PdGeS3 (C2/m) (at 300 K) was studied in r²SCAN+rVV10, where its median group velocity vg of the heat carriers in the most thermally resistive direction equals 1.1 km/s and its median relaxation time of heat-carrying phonons along the lowest-κ direction equals 26 ps.
Within r²SCAN+U, MnP2O8 (C2/c) (for T = 600 K) is found to have a median group velocity vg of the heat carriers in the most thermally resistive direction of 2.6 km/s and a median relaxation time of heat-carrying phonons along the lowest-κ direction of 5.5 ps.
Within r²SCAN+rVV10, 1T-SnSe2 (P-3m1) (for T = 300 K) is found to have a median group velocity vg of the heat carriers in the most thermally resistive direction of 1.3 km/s and a median relaxation time of heat-carrying phonons along the lowest-κ direction of 79 ps.
GeAsTe3 (P2_1/m) (for T = 300 K) was studied in r²SCAN+rVV10, where its median group velocity vg of the heat carriers in the most thermally resistive direction equals 0.95 km/s and its median relaxation time of heat-carrying phonons along the lowest-κ direction equals 10 ps.
CrZr3S8 (chromium zirconium sulfide) (R-3m) (for T = 300 K) was studied in r²SCAN+rVV10, where its median group velocity of heat-carrying phonons along the direction of highest thermal conductivity equals 2.9 km/s and its median lifetime of the phonons responsible for heat conduction along the easiest heat-flow direction equals 17 ps.
TlV3O6(SeO3)2 (P6_3) (for T = 300 K) was studied in r²SCAN+rVV10, where its median group velocity of heat-carrying phonons along the direction of highest thermal conductivity equals 1.3 km/s.
MnMoSe4 (manganese molybdenum selenide) (P-6m2) (for T = 600 K) was studied in r²SCAN+rVV10, where its median group velocity vg of the heat carriers in the most thermally resistive direction equals 1.3 km/s and its median relaxation time of heat-carrying phonons along the lowest-κ direction equals 64 ps.
Within r²SCAN+rVV10, RbPrTe4 (rubidium praseodymium telluride) (P4/nbm) (for T = 300 K) is found to have a median group velocity of heat-carrying phonons along the direction of highest thermal conductivity of 1.4 km/s and a median lifetime of the phonons responsible for heat conduction along the easiest heat-flow direction of 9.6 ps.
BaMn2FeSi2O9 (C2) (for T = 300 K) was studied in r²SCAN+U, where its median group velocity of heat-carrying phonons along the direction of highest thermal conductivity equals 2.1 km/s and its median lifetime of the phonons responsible for heat conduction along the easiest heat-flow direction equals 1.4 ps.
Within r2SCAN meta-GGA, Cu3VO6 (copper vanadium oxide) (Cmc2_1) (for T = 300 K) is found to have a median group velocity of heat-carrying phonons along the direction of highest thermal conductivity of 2.0 km/s.
Within r²SCAN+rVV10, BaSrAuN (barium strontium gold nitride) (Cmcm) (for T = 300 K) is found to have a median group velocity vg of the heat carriers in the most thermally resistive direction of 1.3 km/s and a median relaxation time of heat-carrying phonons along the lowest-κ direction of 18 ps.
CrSnO4 (C2/m) (at 600 K) was studied in r²SCAN+U, where its median group velocity of heat-carrying phonons along the direction of highest thermal conductivity equals 3.6 km/s and its median lifetime of the phonons responsible for heat conduction along the easiest heat-flow direction equals 3.7 ps.
LiBeP (lithium beryllium phosphide) (P4/nmm) (for T = 300 K) was studied in r2SCAN meta-GGA, where its median group velocity of heat-carrying phonons along the direction of highest thermal conductivity equals 3.5 km/s and its median lifetime of the phonons responsible for heat conduction along the easiest heat-flow direction equals 3.0 ps.
Within r²SCAN+rVV10, BiMgO2F (P4mm) (for T = 300 K) is found to have a median group velocity vg of the heat carriers in the most thermally resistive direction of 1.6 km/s and a median relaxation time of heat-carrying phonons along the lowest-κ direction of 51 ps.
Within r2SCAN meta-GGA, SrPdTeO6 (P312) (at 600 K) is found to have a median group velocity vg of the heat carriers in the most thermally resistive direction of 1.6 km/s and a median relaxation time of heat-carrying phonons along the lowest-κ direction of 6.9 ps.
YPSe3S (P-1) (for T = 300 K) was studied in r²SCAN+rVV10, where its median group velocity of heat-carrying phonons along the direction of highest thermal conductivity equals 1.5 km/s and its median lifetime of the phonons responsible for heat conduction along the easiest heat-flow direction equals 6.2 ps.
Within r²SCAN+U, Cr2WF8 (chromium tungsten fluoride) (P-1) (for T = 300 K) is found to have a median group velocity of heat-carrying phonons along the direction of highest thermal conductivity of 2.1 km/s and a median lifetime of the phonons responsible for heat conduction along the easiest heat-flow direction of 2.1 ps.
Within r2SCAN meta-GGA, berlinite (AlPO4) (P3121) (at 600 K) is found to have a median group velocity of heat-carrying phonons of 2.7 km/s.
ZrTe3 (P21/m) (at 300 K) was studied in r²SCAN+rVV10, where its median group velocity of heat-carrying phonons along the direction of highest thermal conductivity equals 1.6 km/s and its median lifetime of the phonons responsible for heat conduction along the easiest heat-flow direction equals 18 ps.
BiMg2IrO8 (bismuth magnesium iridium oxide) (Cmmm) (for T = 600 K) was studied in r2SCAN meta-GGA, where its median group velocity vg of the heat carriers in the most thermally resistive direction equals 1.9 km/s and its median relaxation time of heat-carrying phonons along the lowest-κ direction equals 9.0 ps.
Within r2SCAN meta-GGA, Cu3(AsO4)2 (P-1) (for T = 600 K) is found to have a median group velocity of heat-carrying phonons along the direction of highest thermal conductivity of 2.5 km/s and a median lifetime of the phonons responsible for heat conduction along the easiest heat-flow direction of 3.6 ps.
MgPtTeO6 (P-31c) (for T = 600 K) was studied in r2SCAN meta-GGA, where its median group velocity of heat-carrying phonons along the direction of highest thermal conductivity equals 2.4 km/s and its median lifetime of the phonons responsible for heat conduction along the easiest heat-flow direction equals 7.3 ps.
K2UF6 (potassium uranium fluoride) (P-62m) (for T = 300 K) was studied in r²SCAN+U, where its median group velocity of heat-carrying phonons along the direction of highest thermal conductivity equals 2.4 km/s and its median lifetime of the phonons responsible for heat conduction along the easiest heat-flow direction equals 2.3 ps.
ZrCuSiAs-type LaMnAsO (P4/nmm) (for T = 300 K) was studied in r2SCAN meta-GGA, where its median group velocity of heat-carrying phonons along the direction of highest thermal conductivity equals 1.8 km/s and its median lifetime of the phonons responsible for heat conduction along the easiest heat-flow direction equals 15 ps.